Computed values

Crystal, Symmetry, Case, Method, ρλ figure of merit for c-axis transport [10⁻¹⁶ Ω m²]
hexagonal NbTiB4, "P6/mmm, No. 191", -, r²SCAN, 8.900
tetragonal BaCa2LaNi, "P4/mmm, No. 123", -, r²SCAN, 23.71
BaPtSi3, I4mm, -, GGA-PBEsol, 21.84
trigonal V2Ru, "P-3m1, No. 164", -, r²SCAN, 10.81
hexagonal TaSn, "P6/mmm, No. 191", -, r²SCAN, 51.93
hexagonal ZrAgZn, "P-6m2, No. 187", -, r²SCAN, 6.061
tetragonal BaLaRh2Ge2, "P4mm, No. 99", -, r²SCAN, 55.64
rhombohedral Sr2Rh3Zn, "R-3m, No. 166", on the lattice of La2Rh3Zn, r²SCAN, 83.39
Ta2W2Nb, I4mm, -, r²SCAN, 8.871
hexagonal Pd2Cu3In, "P-62m, No. 189", on the lattice of Au2Cu3In, r²SCAN, 12.18
tetragonal Hf4GaP, "I422, No. 97", -, r²SCAN, 13.16
hexagonal ScAlB4, "P6/mmm, No. 191", 1 + 1 superlattice, r²SCAN+D3(BJ), 8.010
Mg2ZrPt3, P4/mmm, on the lattice of Mg2TaPt3, GGA-PBEsol, 11.87
tetragonal BaPdSnSi2, "I4mm, No. 107", -, r²SCAN, 25.16
MoCuAl4, R-3m, -, r²SCAN, 15.51